Calculated properties

Task: estimate the N12 result for Ag4SiGeTe6 in Cm.
Answer: Ag2GeTe3–Ag2SiTe3 mixing energy (Imm2 endmembers as reference) -2.084 meV atom⁻¹